{"formula": "V12CrSi3", "sg": "Pmmm, No. 47", "xc": "DFT-r2SCAN", "site moments (Cr) [μB]": -1.20}
{"formula": "Ba12Pd6Ag", "sg": "Im-3, No. 204", "xc": "DFT-r2SCAN", "site moments (Ba) [μB]": 0.04}
{"formula": "Bi2MgCoO6", "sg": "P21/c, No. 14", "xc": "r2SCAN+U", "site moments (Bi) [μB]": 0.03, "site moments (Co) [μB]": 0.14}
{"formula": "Ba2Sr2In2N", "sg": "I41/amd, No. 141", "xc": "DFT-r2SCAN", "site moments (In) [μB]": 0.09}
{"formula": "Ti6Rh2Al", "sg": "C2/m, No. 12", "xc": "DFT-r2SCAN", "site moments (Rh) [μB]": -0.07}
{"formula": "NiTa4Te4", "sg": "Pbam, No. 55", "xc": "r2SCAN+rVV10", "site moments (Ni) [μB]": 0.13}
{"formula": "RbKVCl6", "sg": "C2, No. 5", "xc": "r2SCAN+U+rVV10", "site moments (V) [μB]": 0.98}
{"formula": "MnPd2Pt5", "sg": "I4/mmm, No. 139", "xc": "DFT-r2SCAN", "site moments (Mn) [μB]": 4.07, "site moments (Pd) [μB]": 0.16}
{"formula": "La5Sn2Sb", "sg": "I4/mcm, No. 140", "xc": "DFT-r2SCAN", "site moments (Sn) [μB]": -0.06, "site moments (Sb) [μB]": -0.04}
{"formula": "Cs2CoF6", "sg": "Fm-3m", "xc": "r2SCAN+U", "site moments (Co) [μB]": 0.91}
{"formula": "C20H16Br2CuN8O8", "sg": "P-1", "xc": "r2SCAN+rVV10", "site moments (Cu) [μB]": 0.68}
{"formula": "Ti2VO5", "sg": "Cmcm, No. 63", "xc": "r2SCAN+U", "site moments (Ti) [μB]": 0.25, "site moments (V) [μB]": 1.80}